Calculated properties

## YCoBN [P4/nmm]
r²SCAN results
cell volume (8 atoms): 89.54 Å³
volume per atom: 11.19 Å³

## TiCoGe2Si2 [R3m]
HSE06 results
cell volume (hexagonal axes): 272.6 Å³
number of formula units Z: 3
volume per atom: 15.15 Å³